orthorhombic ordered Ba₀.₅Ca₀.₅Al₂O₄ [#44], temp. 600 K | r²SCAN | κ_L along a 2.5 W/m-K | lattice thermal conductivity along [010] 2.7 W/m-K | lattice thermal conductivity along the c axis 2.5 W/m-K
LiNbO3-type MgTiO3 [R3c], at 600 K | r²SCAN | phonon thermal conductivity (κ_ph) 6.1 W/m-K | isotopically pure lattice thermal conductivity 6.1 W/m-K | lattice thermal conductivity at a grain size of 100 nm 5.0 W/m-K | thermal diffusivity due to phonons 1.6 mm²/s | isochoric volumetric heat capacity 3.73 MJ/(m³ K) | mode-heat-capacity-weighted average anharmonic linewidth as a percentage of frequency 3.2
trigonal ordered W₀.₅Mo₀.₅TeSe [#156], temp. 300 K | r2SCAN+rVV10 | phonon thermal conductivity (κ_ph) 22 W/m-K | isotopically pure lattice thermal conductivity 24 W/m-K | lattice thermal conductivity at a grain size of 100 nm 9.9 W/m-K | thermal diffusivity due to phonons 13 mm²/s | isochoric volumetric heat capacity 1.68 MJ/(m³ K) | mode-heat-capacity-weighted average anharmonic linewidth as a percentage of frequency 0.32
rhombohedral AcIS [#166], temp. 300 K | r2SCAN+rVV10 | phonon thermal conductivity (κ_ph) 2.9 W/m-K | isotopically pure lattice thermal conductivity 2.9 W/m-K | lattice thermal conductivity at a grain size of 100 nm 2.0 W/m-K | thermal diffusivity due to phonons 2.7 mm²/s | isochoric volumetric heat capacity 1.04 MJ/(m³ K) | mode-heat-capacity-weighted average anharmonic linewidth as a percentage of frequency 1.1
hexagonal BaO₄Sn₃ [#190], temp. 600 K | r²SCAN | κ_L along a 0.99 W/m-K | lattice thermal conductivity along [010] 0.99 W/m-K | lattice thermal conductivity along the c axis 3.4 W/m-K
tetragonal Al₂NiS₄ [#91], temp. 600 K | r²SCAN | κ_L along a 5.9 W/m-K | lattice thermal conductivity along [010] 5.9 W/m-K | lattice thermal conductivity along the c axis 6.3 W/m-K
rhombohedral As₄CdIn₄Se [#160], temp. 600 K | r2SCAN+rVV10 | phonon thermal conductivity (κ_ph) 4.0 W/m-K | isotopically pure lattice thermal conductivity 4.0 W/m-K | lattice thermal conductivity at a grain size of 100 nm 2.3 W/m-K | thermal diffusivity due to phonons 2.8 mm²/s | isochoric volumetric heat capacity 1.45 MJ/(m³ K) | mode-heat-capacity-weighted average anharmonic linewidth as a percentage of frequency 3.2
rhombohedral GeIn₂NiO₆ [#146], temp. 300 K | r2SCAN+U | phonon thermal conductivity (κ_ph) 11 W/m-K | isotopically pure lattice thermal conductivity 11 W/m-K | lattice thermal conductivity at a grain size of 100 nm 5.6 W/m-K | thermal diffusivity due to phonons 3.7 mm²/s | isochoric volumetric heat capacity 2.89 MJ/(m³ K) | mode-heat-capacity-weighted average anharmonic linewidth as a percentage of frequency 1.7
monoclinic Ca₅O₆V [#12], temp. 300 K | r2SCAN+U | κ_L along a 18 W/m-K | lattice thermal conductivity along [010] 18 W/m-K | lattice thermal conductivity along the c axis 19 W/m-K
rhombohedral B₂CrInO₆ [#148], temp. 300 K | r2SCAN+U | phonon thermal conductivity (κ_ph) 21 W/m-K | isotopically pure lattice thermal conductivity 21 W/m-K | lattice thermal conductivity at a grain size of 100 nm 10 W/m-K | thermal diffusivity due to phonons 8.0 mm²/s | isochoric volumetric heat capacity 2.66 MJ/(m³ K) | mode-heat-capacity-weighted average anharmonic linewidth as a percentage of frequency 0.72
hexagonal Ge₃Ti₅ [#193], temp. 600 K | r²SCAN (remark: metallic, and in good metals electrons carry most of the heat; by r2SCAN, their part is 13 W/(m K) at 300 K; the lattice part leaves out scattering by electrons, so may be too high) | phonon thermal conductivity (κ_ph) 7.3 W/m-K | isotopically pure lattice thermal conductivity 7.8 W/m-K | lattice thermal conductivity at a grain size of 100 nm 5.5 W/m-K | thermal diffusivity due to phonons 2.9 mm²/s | isochoric volumetric heat capacity 2.52 MJ/(m³ K) | mode-heat-capacity-weighted average anharmonic linewidth as a percentage of frequency 0.75
Bi2TeS2 [R3m], at 300 K | r2SCAN+rVV10 | κ_L along a 2.1 W/m-K | lattice thermal conductivity along [010] 2.1 W/m-K | lattice thermal conductivity along the c axis 0.83 W/m-K